Simulation summary

r2SCAN+rVV10 predicts that LiMnIn4Se8 in R3m has a states at the Fermi level per eV per atom of its element (Mn 3d) of 0.65, a states at the Fermi level per eV per atom of its element (In 5s) of 0.005, a states at the Fermi level per eV per atom of its element (In 5p) of 0.013 and a states at the Fermi level per eV per atom of its element (Se 4p) of 0.27.
r2SCAN+rVV10 gives LaTe2S in Cmcm a states at the Fermi level per eV per atom of its element (La 5d) of 0.026, a states at the Fermi level per eV per atom of its element (La 4f) of 0.021, a states at the Fermi level per eV per atom of its element (Te 5s) of 0.026, a states at the Fermi level per eV per atom of its element (Te 5p) of 0.25 and a states at the Fermi level per eV per atom of its element (S 3p) of 0.011.
DFT-r2SCAN gives V3NiRu4 in I4/mmm a states at the Fermi level per eV per atom of its element (V 3d) of 0.45, a states at the Fermi level per eV per atom of its element (Ni 3d) of 1.89 and a states at the Fermi level per eV per atom of its element (Ru 4d) of 0.47.
DFT-r2SCAN gives Ni3Y2Ge in R-3m a states at the Fermi level per eV per atom of its element (Y 4d) of 0.58, a states at the Fermi level per eV per atom of its element (Ni 3d) of 0.43, a states at the Fermi level per eV per atom of its element (Ge 4s) of 0.038 and a states at the Fermi level per eV per atom of its element (Ge 4p) of 0.26.